Calculated properties

[r²SCAN] orthorhombic Mn3FeN (Cmmm): volume per atom = 12 A^3/atom
[HSE06] monoclinic C7H5Cl2NO (Cc): calculated bandgap = 4.6 eV
[r²SCAN] triclinic La(SeO3)F (P-1) (remark: without LO-TO splitting): highest optical phonon frequency at Γ = 843 cm⁻¹
[r²SCAN] Ni5B2P (I4/mcm): calculated bandgap = 0.0 eV